Calculated properties

Calculations on YGaN2 (space group P-4m2) (+0.5% uniaxial strain along [100]) with CAM-B3LYP yield a computed lowest direct bandgap of 5.847 eV.
Calculations on C₂H₇N₃O₂ (space group No. 2) (at 1 GPa) with MS1 yield a computed lowest direct bandgap of 4.056 eV.
With B1WC, we obtain for MgB₂GeO₆ (space group No. 148) a computed lowest direct bandgap of 6.451 eV.
Calculations on B₆Sb (space group No. 166) (at the lattice parameters of B₆As) with HSE06@PBE yield a computed lowest direct bandgap of 3.630 eV.
With PBEsol, we obtain for InGa₂BP₄ (space group No. 111) a computed lowest direct bandgap of 0.697 eV.
With SOGGA11-X, we obtain for CaH4O2BrCl (space group Cm) a computed lowest direct bandgap of 7.764 eV.
With revPBE0, we obtain for AlS (space group No. 164) a computed lowest direct bandgap of 3.873 eV.
Calculations on Cs₃Ag₂I (space group No. 123) (uniaxially strained by +3% along [100]) with N12-SX yield a computed lowest direct bandgap of 1.333 eV.
Calculations on zincblende Si₀.₅Ge₀.₅ (space group No. 216) (uniaxially strained by +1% along [001]) with OFR2 yield a computed lowest direct bandgap of 1.857 eV.
Calculations on InHCl (space group No. 139) with PBEsol yield a computed lowest direct bandgap of 2.624 eV.
With HSE06, we obtain for Cd₂BiSbO₆ (space group No. 148) (at the lattice parameters of Zn₂BiSbO₆) a computed lowest direct bandgap of 3.477 eV and a median optical excitation energy of 8.707 eV.
Calculations on CaMg2Sb2 (space group P-3m1) (+2% biaxial strain in the (0001) plane) with HSE06@PBE yield a computed lowest direct bandgap of 1.563 eV.